Computed values

| Compound | Space group | System | Method | Remark | Result |
|---|---|---|---|---|---|
| monoclinic Na$_{2}$SrMnBr$_{8}$ | #10 | - | r²SCAN+U+rVV10 | - | average Bader volume of Na 9.4 Å^3; average Bader volume of Sr 20.0 Å^3; average Bader volume of Mn 10.0 Å^3; average Bader volume of Br 38.0 Å^3 |
| monoclinic Cs$_{2}$AsTe$_{3}$ | #14 | - | r²SCAN+rVV10 | - | average volume per atom 42.1 A^3/atom |
| monoclinic KPuP$_{2}$S$_{7}$ | #14 | - | HSE06 | - | theoretical energy gap 3.15 eV |
| monoclinic Cs$_{2}$SrSnI$_{6}$ | #14 | - | r2SCAN | - | density 4.19 g cm⁻³; decomposition energy (negative if stable) 18 meV atom⁻¹; atomization energy per atom 2.87 eV per atom |
| orthorhombic V$_{5}$Fe$_{6}$Al | #71 | - | r²SCAN+SOC | - | κ (magnetic hardness) 0.70; BH_max limit 29 kJ/m³; spin-only saturation magnetization μ₀M_s 0.38 T |
| monoclinic HfTi$_{4}$Rh | #12 | - | r2SCAN | - | N(E$_{F}$) with SOC 0.81 per eV per atom; cohesive energy including spin-orbit coupling 5.29 eV per atom |
| Sr3Ir4Zn2 | C2/m | - | r2SCAN | - | Ir–Ir nearest-neighbor distance 2.50 Å; distance between the nearest iridium and zinc atoms 2.58 Å; distance between the nearest strontium and iridium atoms 2.90 Å |
| Ba2Bi | I4/mmm | Pb substituting for Bi, 1 in 10 | BEEF-vdW | doubtful: the average over energy may be far from the value at the Fermi level itself, and can even change the other way | electronic density of states near the Fermi level (within about 0.4 eV) 0.534 states/eV per atom |
| monoclinic La$_{3}$Pd$_{2}$Ag$_{4}$ | #12 | - | r2SCAN | - | average volume per atom 23.9 A^3/atom |
| tetragonal CaYSe$_{2}$ | #123 | - | optB88-vdW | - | E$_{form}$ -2.09 eV per atom |
| CoIrPd | Pmmn | - | r2SCAN | - | μ_0M_s 0.61 T; degree of spin polarisation at the Fermi energy -21 % |
| β-Al$_{2}$TiO$_{5}$ | #63 | +1.5% equibiaxial strain in (100) | DD-r²SCANH | - | theoretical E$_{g}$^dir 6.192 eV |
| Nb3V2W4 | P-3m1 | - | r2SCAN | - | V-site V$_{zz}$ 0.63 ×10²¹ V/m²; quadrupole asymmetry parameter for vanadium 0.00; unsigned quadrupole coupling constant (QCC) of V 0.794 MHz; highest zero-field quadrupole resonance frequency of the V nuclei 0.170 MHz |
| monoclinic K$_{3}$NaTe$_{4}$O$_{10}$ | #6 | - | r²SCAN+D3(BJ) | - | softest optical mode frequency at q = 0 (negative if unstable) -109.8 1/cm; orientationally averaged electronic relative permittivity ε$_{r}$,∞ 3.018; long-wavelength refractive index n$_{∞}$ averaged over polarisation directions 1.737 |
| monoclinic ScZr$_{4}$N$_{5}$ | #12 | - | r2SCAN | - | average volume per atom 11.9 A^3/atom |
| orthorhombic Zn$_{5}$GaAl$_{2}$ | #55 | - | r2SCAN | - | n(Al 3p) per atom summed over filled states 2.9; occupied Al 3p band center relative to the Fermi level -4.42 eV |
| hexagonal KNbS$_{2}$ | #194 | at a temperature of 300 K | r2SCAN | - | median group velocity v$_{g}$ of the heat carriers in the most thermally resistive direction 1.9 km/s; median heat-carrier lifetime in the least thermally conductive direction 15 ps |
| MgHg4S5 | P3m1 | - | N12 | doubtful: it includes the strain energy of another functional's geometry | E$_{form}$ -0.31 eV per atom |
| AgLaOS(001) [P4/nmm]/TiO$_{2}$(100) [P4$_{2}$/mnm] stack | - | - | r²SCAN+rVV10 | - | shortest nearest-neighbour distance across the interface 2.28 Å |
| rhombohedral MgLa$_{2}$SnO$_{6}$ | #148 | under uniaxial strain of +0.8% in the [0001] direction | HSE06 | - | softest optical mode frequency at q = 0 (negative if unstable) -47.47 1/cm |
| Y2VRu3 | Cmmm | - | r2SCAN | - | V-site V$_{zz}$ -0.82 ×10²¹ V/m²; quadrupole asymmetry parameter for vanadium 0.59; unsigned quadrupole coupling constant (QCC) of V 1.03 MHz; highest zero-field quadrupole resonance frequency of the V nuclei 0.212 MHz |
| trigonal Mg$_{2}$SnBr$_{6}$ | #162 | - | r²SCAN+rVV10 | - | density of states effective mass for electrons 1.7 m₀; electron effective density of states (Nc) at room temperature 5.5e+19 cm⁻³; energy difference between the first and second conduction bands 0.70 eV; m$_{h}$ 1.6 m₀; effective hole mass for density of states calculations 2.0 m₀; N$_{v}$ at room temperature 6.9e+19 cm⁻³ |
| BaMg2LaFe | P4/mmm | - | PBEsol+SOC | - | electronic density of states near the Fermi level (within about 0.2 eV) 0.924 states/eV per atom |
| tetragonal BaCdSb$_{2}$ | #139 | - | r²SCAN+rVV10 | - | distance between the nearest cadmium and antimony atoms 2.93 Å; Sb–Sb nearest-neighbor distance 3.22 Å; distance between the nearest barium and antimony atoms 3.57 Å |